DFT results

HSE06 hybrid DFT predicts that Sn2PdAg7Au2 (Cm) has an average DOS within approximately ±0.4 eV of the Fermi level of 0.251 states/eV per atom.
r²SCAN+SOC predicts that Ni3PdCa2As4 (P-4m2) has an average DOS within approximately ±0.4 eV of the Fermi level of 0.541 states/eV per atom.
optB88-vdW gives WCu2Se5 (C2/m) an average DOS within approximately ±0.4 eV of the Fermi level of 0.469 states/eV per atom.
HSEsol gives a neutral Nb-site vacancy (site 4 of 4) in MoNb7 (P4/mmm) (simulation box of 32 atoms) an average DOS within approximately ±0.4 eV of the Fermi level of 1.065 states/eV per atom.